Task: estimate the DFT-HSE06 result for HgGeN2 in Pna21.
Answer: unit cell volume 214.4 Å³ and number of formula units Z 4

Task: estimate the DFT-PBEsol result for Ni2LaMgSi2 in P-3m1.
Answer: volume of the unit cell (6 atoms) 99.48 Å³ and volume per atom 16.58 Å³

Task: estimate the DFT-r2SCAN result for AlZnMn in I4mm.
Answer: unit-cell volume 85.14 Å³ and number of formula units Z 2

Task: estimate the SevenNet-0 (machine-learned potential) result for BaFe2S3 in Cmcm.
Answer: unit cell volume 483.2 Å³ and number of atoms in the cell 24